First-principles data

InF3 (Im-3) / DFT (r2SCAN) / average Bader charge of In: 2.26 e / average Bader charge of F: -0.75 e
tetragonal AlCa2C4 (I4/mmm, tetragonal) / DFT-PBEsol / min. optical phonon freq. at Γ (imag. as negative): -260.6 cm⁻¹
FeNi3(110) (Pm-3m)/CaMgC2O6(10-11) (R-3) / r2SCAN+rVV10 / shortest nearest-neighbor distance across the interface: 2.03 Å / interfacial dipole energy: 1.67 eV
monoclinic AgSbS16F6 (C2/c, monoclinic), under an applied pressure of 1 GPa / HSE06+D3(BJ) / computed band-gap energy: 3.57 eV
SrAt2 (P-3m1), at 300 K / r2SCAN+rVV10 / cubic-to-harmonic force ratio in percent at classical thermal displacements: 27 / 4ph percentage of the scattering rate of heat-carrying modes: 22 / percent of lattice heat conduction due to interband phonon tunneling: 3
tetragonal PdHf3 (P4/mmm, tetragonal) / DFT (r2SCAN) / absorption cross section per particle volume (C_abs/V) for a small sphere immersed in water, 400 to 700 nm: 17 μm²/μm³ / absorption cross section per particle volume (C_abs/V) for a small sphere immersed in water, 700 to 1350 nm: 4.4 μm²/μm³
FeAl2 (Fddd) / r2SCAN shifted to the HSE06 gap / computed onset energy in excess of the band gap Eg: 0.58 eV / E_onset (direct absorption, α = 10/μm): 1.26 eV / α_dir(589 nm): 52 per μm / photovoltaic efficiency limit of a 0.5 μm film from direct optical transitions: 4.8 %
a-YO0.91N0.39/1L MoS2 / DFT (r2SCAN) (remark: a learned potential made the glass; this method failed its lab check) / dielectric film density: 4.781 g/cm³ / insulator's high-frequency relative permittivity ε∞: 4.551
rhombohedral InNaSe2 (R-3m, rhombohedral), using the r²SCAN-relaxed structure / GLLB-SC / computed smallest direct band-gap energy Eg,dir: 2.51 eV
tetragonal Bi2YO4Br (P4/mmm, tetragonal), temp. 600 K / DFT (r2SCAN) / ω at 50% κph accumulation: 60 cm⁻¹ / ω at 90% κph accumulation: 312 cm⁻¹
NaLi2Cu2O4 (C2/m) / DFT (r2SCAN) / convex hull distance ΔE_hull: 0.0 meV/atom / crystal binding energy relative to isolated atoms: 3.98 eV/atom / ρ_calc: 4.02 g/cm³
monoclinic SnPt2SiS2 (P2_1, monoclinic) / DFT-PBEsol / formation enthalpy: -0.69 eV/atom
rhombohedral Ti2CTe (R3m, rhombohedral) / DFT (r2SCAN) / number of 3d electrons per titanium atom in filled states: 2.9 / band center ε_3d − EF of occupied Ti states: -2.66 eV / number of 2p electrons per carbon atom in filled states: 3.4 / band center ε_2p − EF of occupied C states: -3.58 eV / number of 5s electrons per tellurium atom in filled states: 1.7 / band center ε_5s − EF of occupied Te states: -12.63 eV
rhombohedral Ni9Ba2B6 (R-3c, rhombohedral) / DFT (r2SCAN) / unscreened Drude plasma energy: 2.45 eV / smallest principal Drude plasma energy ħω_p: 2.11 eV / lowest-energy plasmon: 17.11 eV / percentage of solar radiation absorbed by an opaque slab: 48 % / daylight transmittance of a 10 nm film: 30 % / width of the energy range where the principal components of Re ε differ in sign: 0.00 eV
monoclinic ScMnLa2Se6 (P2_1/c, monoclinic) / r2SCAN+rVV10 / stiffness matrix element C46: 1.6 GPa
Zn2BeWN4 (I-4) / hybrid DFT (HSE06) / computed smallest direct band-gap energy Eg,dir: 3.94 eV / computed band gap with SOC: 3.56 eV